{"formula": "Ba3SeS2", "sg": "#164", "xc": "r2SCAN+rVV10", "ratio of bulk to shear moduli (K/G)": 1.75, "P-wave velocity V_P [km/s]": 4.15, "transverse sound velocity [km/s]": 2.37, "v_m [km/s]": 2.63, "Debye temperature [K]": 242, "glass limit of κ_lat [W/m·K]": 0.47}
{"formula": "C7H9CuNO7P2", "sg": "#2", "xc": "r2SCAN+rVV10", "ratio of bulk to shear moduli (K/G)": 1.92, "P-wave velocity V_P [km/s]": 4.84, "transverse sound velocity [km/s]": 2.68, "v_m [km/s]": 2.99, "Debye temperature [K]": 428, "glass limit of κ_lat [W/m·K]": 1.3}
{"formula": "Eu3YP4O16", "sg": "#8", "xc": "r2SCAN", "ratio of bulk to shear moduli (K/G)": 2.75, "P-wave velocity V_P [km/s]": 6.19, "transverse sound velocity [km/s]": 3.06, "v_m [km/s]": 3.44, "Debye temperature [K]": 441, "glass limit of κ_lat [W/m·K]": 1.3}
{"formula": "C7H13NO2S2", "sg": "P21", "xc": "r2SCAN+rVV10", "ratio of bulk to shear moduli (K/G)": 1.66, "P-wave velocity V_P [km/s]": 4.04, "transverse sound velocity [km/s]": 2.33, "v_m [km/s]": 2.59, "Debye temperature [K]": 374, "glass limit of κ_lat [W/m·K]": 1.1}
{"formula": "SnAu", "sg": "#225", "xc": "r2SCAN", "remark": "metallic, and in good metals electrons carry most of the heat", "ratio of bulk to shear moduli (K/G)": 7.04, "P-wave velocity V_P [km/s]": 2.94, "transverse sound velocity [km/s]": 1.01, "v_m [km/s]": 1.15, "Debye temperature [K]": 121, "glass limit of κ_lat [W/m·K]": 0.34}
{"formula": "CdZnS2", "sg": "Pmn21", "xc": "r2SCAN", "ratio of bulk to shear moduli (K/G)": 2.80, "P-wave velocity V_P [km/s]": 4.71, "transverse sound velocity [km/s]": 2.32, "v_m [km/s]": 2.60, "Debye temperature [K]": 275, "glass limit of κ_lat [W/m·K]": 0.66}
{"formula": "Ni4SrSb12", "sg": "#204", "xc": "r2SCAN", "remark": "metallic, and in good metals electrons carry most of the heat", "ratio of bulk to shear moduli (K/G)": 2.47, "P-wave velocity V_P [km/s]": 4.02, "transverse sound velocity [km/s]": 2.06, "v_m [km/s]": 2.31, "Debye temperature [K]": 240, "glass limit of κ_lat [W/m·K]": 0.55}
{"formula": "K2TiI6O18", "sg": "#148", "xc": "r2SCAN", "ratio of bulk to shear moduli (K/G)": 1.26, "P-wave velocity V_P [km/s]": 3.55, "transverse sound velocity [km/s]": 2.20, "v_m [km/s]": 2.43, "Debye temperature [K]": 290, "glass limit of κ_lat [W/m·K]": 0.71}
{"formula": "In2SeS2", "sg": "#164", "xc": "r2SCAN+rVV10", "ratio of bulk to shear moduli (K/G)": 1.84, "P-wave velocity V_P [km/s]": 3.64, "transverse sound velocity [km/s]": 2.04, "v_m [km/s]": 2.28, "Debye temperature [K]": 236, "glass limit of κ_lat [W/m·K]": 0.52}
{"formula": "Ga2(TeO3)3·3H2O", "sg": "#161", "xc": "r2SCAN", "ratio of bulk to shear moduli (K/G)": 1.79, "P-wave velocity V_P [km/s]": 4.32, "transverse sound velocity [km/s]": 2.44, "v_m [km/s]": 2.72, "Debye temperature [K]": 362, "glass limit of κ_lat [W/m·K]": 1.0}
{"formula": "α-MnS", "sg": "Fm-3m", "xc": "r2SCAN", "ratio of bulk to shear moduli (K/G)": 1.76, "P-wave velocity V_P [km/s]": 5.94, "transverse sound velocity [km/s]": 3.37, "v_m [km/s]": 3.75, "Debye temperature [K]": 432, "glass limit of κ_lat [W/m·K]": 1.1, "expt.": "Debye temperature = 419 K (NaCl type, from elastic constants)"}
{"formula": "SnPdTe", "sg": "#198", "xc": "r2SCAN", "remark": "metallic, and in good metals electrons carry most of the heat", "ratio of bulk to shear moduli (K/G)": 2.52, "P-wave velocity V_P [km/s]": 3.99, "transverse sound velocity [km/s]": 2.03, "v_m [km/s]": 2.28, "Debye temperature [K]": 236, "glass limit of κ_lat [W/m·K]": 0.54}
{"formula": "Zn3Ag4Mg", "sg": "#123", "xc": "r2SCAN", "remark": "metallic, and in good metals electrons carry most of the heat", "ratio of bulk to shear moduli (K/G)": 3.56, "P-wave velocity V_P [km/s]": 3.95, "transverse sound velocity [km/s]": 1.79, "v_m [km/s]": 2.01, "Debye temperature [K]": 238, "glass limit of κ_lat [W/m·K]": 0.66}
{"formula": "NiLa2Ge2", "sg": "#12", "xc": "r2SCAN", "remark": "metallic, and in good metals electrons carry most of the heat", "ratio of bulk to shear moduli (K/G)": 2.13, "P-wave velocity V_P [km/s]": 3.98, "transverse sound velocity [km/s]": 2.14, "v_m [km/s]": 2.39, "Debye temperature [K]": 250, "glass limit of κ_lat [W/m·K]": 0.57}
{"formula": "CaPS4", "sg": "#2", "xc": "r2SCAN+rVV10", "ratio of bulk to shear moduli (K/G)": 2.06, "P-wave velocity V_P [km/s]": 3.55, "transverse sound velocity [km/s]": 1.93, "v_m [km/s]": 2.15, "Debye temperature [K]": 219, "glass limit of κ_lat [W/m·K]": 0.48}
{"formula": "LaYO3 (lanthanum yttriate)", "sg": "#73", "xc": "r2SCAN", "ratio of bulk to shear moduli (K/G)": 2.56, "P-wave velocity V_P [km/s]": 6.07, "transverse sound velocity [km/s]": 3.08, "v_m [km/s]": 3.45, "Debye temperature [K]": 402, "glass limit of κ_lat [W/m·K]": 1.0}
{"formula": "Zn2MgSr5", "sg": "#140", "xc": "r2SCAN", "ratio of bulk to shear moduli (K/G)": 3.13, "P-wave velocity V_P [km/s]": 2.93, "transverse sound velocity [km/s]": 1.39, "v_m [km/s]": 1.56, "Debye temperature [K]": 137, "glass limit of κ_lat [W/m·K]": 0.28}
{"formula": "OsGdB4", "sg": "#55", "xc": "r2SCAN", "remark": "metallic, and in good metals electrons carry most of the heat", "ratio of bulk to shear moduli (K/G)": 1.24, "P-wave velocity V_P [km/s]": 6.90, "transverse sound velocity [km/s]": 4.30, "v_m [km/s]": 4.74, "Debye temperature [K]": 647, "glass limit of κ_lat [W/m·K]": 1.8}
{"formula": "Ga2S3 (gallium sesquisulfide)", "sg": "#178", "xc": "r2SCAN", "ratio of bulk to shear moduli (K/G)": 1.56, "P-wave velocity V_P [km/s]": 4.53, "transverse sound velocity [km/s]": 2.66, "v_m [km/s]": 2.95, "Debye temperature [K]": 313, "glass limit of κ_lat [W/m·K]": 0.70}
{"formula": "Ag2Cu5", "sg": "#139", "xc": "r2SCAN", "remark": "metallic, and in good metals electrons carry most of the heat", "ratio of bulk to shear moduli (K/G)": 4.46, "P-wave velocity V_P [km/s]": 4.29, "transverse sound velocity [km/s]": 1.78, "v_m [km/s]": 2.02, "Debye temperature [K]": 255, "glass limit of κ_lat [W/m·K]": 0.79}
{"formula": "ZnCO3 (zinc(II) carbonate)", "sg": "#62", "xc": "r2SCAN", "ratio of bulk to shear moduli (K/G)": 2.76, "P-wave velocity V_P [km/s]": 6.65, "transverse sound velocity [km/s]": 3.29, "v_m [km/s]": 3.69, "Debye temperature [K]": 516, "glass limit of κ_lat [W/m·K]": 1.6}
{"formula": "2H-vanadium(IV) telluride", "xc": "r2SCAN+rVV10", "ratio of bulk to shear moduli (K/G)": 2.25, "P-wave velocity V_P [km/s]": 2.97, "transverse sound velocity [km/s]": 1.57, "v_m [km/s]": 1.76, "Debye temperature [K]": 177, "glass limit of κ_lat [W/m·K]": 0.39}
{"formula": "CrZrSi2", "sg": "#55", "xc": "r2SCAN", "remark": "metallic, and in good metals electrons carry most of the heat", "ratio of bulk to shear moduli (K/G)": 1.21, "P-wave velocity V_P [km/s]": 7.23, "transverse sound velocity [km/s]": 4.53, "v_m [km/s]": 4.99, "Debye temperature [K]": 601, "glass limit of κ_lat [W/m·K]": 1.5}
{"formula": "IrAgTe2", "sg": "#166", "xc": "r2SCAN+rVV10", "ratio of bulk to shear moduli (K/G)": 4.36, "P-wave velocity V_P [km/s]": 3.46, "transverse sound velocity [km/s]": 1.45, "v_m [km/s]": 1.64, "Debye temperature [K]": 162, "glass limit of κ_lat [W/m·K]": 0.39}
{"formula": "Pd2La5O12", "sg": "#12", "xc": "r2SCAN", "ratio of bulk to shear moduli (K/G)": 2.60, "P-wave velocity V_P [km/s]": 5.71, "transverse sound velocity [km/s]": 2.88, "v_m [km/s]": 3.23, "Debye temperature [K]": 387, "glass limit of κ_lat [W/m·K]": 1.0}
{"formula": "Sn2Ti5N3", "sg": "#166", "xc": "r2SCAN", "remark": "metallic, and in good metals electrons carry most of the heat", "ratio of bulk to shear moduli (K/G)": 1.89, "P-wave velocity V_P [km/s]": 6.60, "transverse sound velocity [km/s]": 3.67, "v_m [km/s]": 4.09, "Debye temperature [K]": 514, "glass limit of κ_lat [W/m·K]": 1.4}
{"formula": "Na4Ni7P6O24", "sg": "#8", "xc": "r2SCAN+U", "ratio of bulk to shear moduli (K/G)": 1.99, "P-wave velocity V_P [km/s]": 6.16, "transverse sound velocity [km/s]": 3.38, "v_m [km/s]": 3.76, "Debye temperature [K]": 500, "glass limit of κ_lat [W/m·K]": 1.4}
{"formula": "PbAl2O4 (lead aluminate)", "sg": "#40", "xc": "r2SCAN", "ratio of bulk to shear moduli (K/G)": 1.80, "P-wave velocity V_P [km/s]": 4.89, "transverse sound velocity [km/s]": 2.76, "v_m [km/s]": 3.07, "Debye temperature [K]": 377, "glass limit of κ_lat [W/m·K]": 0.99}
{"formula": "BaPd4Ga6", "sg": "P-6m2", "xc": "r2SCAN", "remark": "metallic, and in good metals electrons carry most of the heat", "ratio of bulk to shear moduli (K/G)": 2.80, "P-wave velocity V_P [km/s]": 4.26, "transverse sound velocity [km/s]": 2.09, "v_m [km/s]": 2.35, "Debye temperature [K]": 268, "glass limit of κ_lat [W/m·K]": 0.69}
{"formula": "AgFe4Zr5", "sg": "#123", "xc": "r2SCAN", "remark": "metallic, and in good metals electrons carry most of the heat", "ratio of bulk to shear moduli (K/G)": 2.82, "P-wave velocity V_P [km/s]": 4.80, "transverse sound velocity [km/s]": 2.36, "v_m [km/s]": 2.65, "Debye temperature [K]": 306, "glass limit of κ_lat [W/m·K]": 0.80}
{"formula": "Mg4YLa5", "sg": "#123", "xc": "r2SCAN", "remark": "metallic, and in good metals electrons carry most of the heat", "ratio of bulk to shear moduli (K/G)": 1.69, "P-wave velocity V_P [km/s]": 3.65, "transverse sound velocity [km/s]": 2.10, "v_m [km/s]": 2.33, "Debye temperature [K]": 218, "glass limit of κ_lat [W/m·K]": 0.43}
{"formula": "RhMg2Sc2", "sg": "#139", "xc": "r2SCAN", "remark": "metallic, and in good metals electrons carry most of the heat", "ratio of bulk to shear moduli (K/G)": 2.01, "P-wave velocity V_P [km/s]": 5.19, "transverse sound velocity [km/s]": 2.84, "v_m [km/s]": 3.17, "Debye temperature [K]": 344, "glass limit of κ_lat [W/m·K]": 0.81}